First-principles data

With r2SCAN+rVV10, we obtain for monoclinic Na₂PbTe₄U (space group P2/m, monoclinic) an E(VB) − E(VB−1) in the spin channel of the valence-band maximum of 0.15 eV.